First-principles data

1. RhCo4 (No. 87): r2SCAN magnetic moment per formula unit 8.51 μB
2. Mn4WB5 (No. 88): r2SCAN total spin moment per formula unit 9.37 μB
3. NiCoCaGe2 (No. 119): HSEsol (remark: other calculations of this phase find no net moment) net moment per formula unit 1.27 μB
4. Pt2YSi (No. 63): PBE net magnetic moment 0.00 μB/formula unit
5. RuTh2Si3 (No. 20): r2SCAN magnetic moment 0.00 μB/formula unit
6. MoSrBa2O6 (No. 87): HSE06 net moment 0.00 μB per formula unit
7. AlCuIr2Tb2 (No. 12): r2SCAN (remark: 4f moments left out) total spin moment 0.00 μB/formula unit
8. scandium oxybromide (No. 129): HSE06+D3 magnetic moment 0.00 μB/formula unit
9. MgPt5P (P4/mmm): r2SCAN total magnetic moment per formula unit 0.00 μB
10. Ta2RuO7 (No. 62): r²SCAN+rVV10 magnetic moment per formula unit 0.00 μB
11. ZnNiSi2O6 (No. 15): PBE+U (remark: other calculations of this phase find no net moment) total spin moment per formula unit 2.0 μB
12. cubic rubidium hexafluorogermanate: r²SCAN+rVV10 total magnetic moment 0.00 μB per formula unit
13. Fe8Co2SnGe (I4/mmm): LDA (remark: another spin order may be lower) magnetic moment 20.36 μB/formula unit
14. Fe5Sn (P-3m1): r2SCAN magnetic moment 13.06 μB per formula unit
15. Tm2Ge3Te6 (No. 5): r²SCAN+rVV10 (remark: 4f moments left out) magnetic moment 0.00 μB per formula unit
16. BaLi2SiSe4 (No. 121): r2SCAN magnetic moment per formula unit 0.00 μB
17. FeRb2Br4 (No. 2): r²SCAN+U (remark: the magnetic order is undecided) net magnetic moment per formula unit 0.00 μB
18. Pd3BaSb (No. 74): r2SCAN magnetic moment per formula unit 0.00 μB
19. sodium bismuth sulfide (No. 166): r2SCAN net magnetic moment 0.00 μB per formula unit
20. IrCo5Ta2 (No. 123): r2SCAN net moment per formula unit 3.67 μB
21. Cu2PtFe (No. 119): r2SCAN net magnetic moment per formula unit 3.66 μB
22. AgCo4 (No. 166): HSE06 (remark: another spin order may be lower) total spin moment 7.58 μB per formula unit
23. Zr5Ge2Bi2 (No. 64): r²SCAN+rVV10 total spin moment per formula unit 0.00 μB
24. Be2EuLi2Si2 (No. 166): r²SCAN+rVV10 (remark: the magnetic order is undecided) total spin moment 0.00 μB per formula unit